Simulation summary

BEEF-vdW predicts that Sr$_4$Cl$_3$FAt$_4$ (space group I-42m) has a cell volume V of 814.2 Å³ and a number of atoms in the cell of 24. r²SCAN+rVV10 predicts that AgIn$_5$Te$_4$S$_4$ (space group P-42m) has a conventional cell volume (Z = 1) of 421.0 Å³. DFT (PBEsol) predicts that ThCr2Si2-type LaCo2Si2 (space group I4/mmm) has a volume of the unit cell (10 atoms) of 155.8 Å³ and a volume per atom of 15.58 Å³. PET-OMAD-S (machine-learned potential) predicts that Al$_7$Sb$_5$As$_2$ (space group R3m) has a unit cell volume (hexagonal axes, 42 atoms) of 1146 Å³. DFT (PBEsol) predicts that Ga2PAs (space group P3m1) has a unit cell volume of 85.46 Å³, a number of formula units Z of 1 and a volume per atom of 21.37 Å³. HSE06+D3 predicts that CaCdIn(OH)S3 (space group P3m1) has a unit cell volume (8 atoms) of 151.9 Å³ and a volume per atom of 18.99 Å³. r2SCAN meta-GGA gives TiTaCrB$_6$ (titanium tantalum chromium boride) (space group P-6m2) a unit cell volume of 76.95 Å³ and a number of formula units Z of 1. r2SCAN meta-GGA gives Rb$_2$Na$_4$Be$_2$O$_5$ (rubidium sodium beryllium oxide) (space group P4$_2$/mnm) a cell volume (Z = 2) of 364.0 Å³. DFT (PBE) predicts that Cd2MgZnTe4 (space group Fmm2) has a unit cell volume (32 atoms) of 1089 Å³ and a volume per atom of 34.02 Å³. DFT (PBEsol) gives intermetallic Pd$_3$Ir (space group C2/c) a volume of the unit cell (16 atoms) of 229.6 Å³ and a volume per atom of 14.35 Å³. DFT (PBEsol) predicts that MgAg2Mn2O6 (space group R-3) has a unit cell volume (hexagonal axes, 33 atoms) of 370.6 Å³ and a volume per atom of 11.23 Å³. r2SCAN meta-GGA gives Nb$_4$CN (space group C2/m) a cell volume V (12 atoms) of 166.7 Å³. DFT (PBEsol) gives TiGeO4 (space group I41/amd) a unit cell volume of 250.9 Å³ and a number of formula units Z of 4. r²SCAN+rVV10 gives Pb$_3$CdSe$_4$ (lead cadmium selenide) (space group R-3m) a cell volume (hexagonal axes) of 653.8 Å³ and a number of formula units Z of 3. OFR2 predicts that intermetallic MgTiCuPt (space group F-43m) has a conventional cell volume of 236.8 Å³, a number of atoms in the cell of 16 and a volume per atom of 14.80 Å³. r2SCAN meta-GGA gives BaMoS$_3$ (barium molybdenum sulfide) (space group P2$_1$/m) a cell volume of 2088 Å³ and a number of atoms in the cell of 80.